compound  space group  method  result
C4H16Cd2O15S  C2/c, monoclinic  r2SCAN+rVV10  E_above_hull 72 meV atom⁻¹; cohesive energy 4.14 eV/atom; ρ 2.63 g/cc
C16H14CaN2O4  C2/c, monoclinic  r2SCAN+rVV10  E_above_hull 146 meV atom⁻¹; cohesive energy 5.25 eV/atom; ρ 1.59 g/cc
AuInI4  I-4  r2SCAN+rVV10  E_above_hull 55 meV atom⁻¹; cohesive energy 2.41 eV/atom; ρ 5.83 g/cc; spin-orbit-corrected formation energy per atom -0.346 eV/atom
manganese borohydride (Mn(BH4)2)  I4_1/acd, tetragonal  DFT-r2SCAN  E_above_hull 0.0 meV atom⁻¹; cohesive energy 3.24 eV/atom; ρ 1.59 g/cc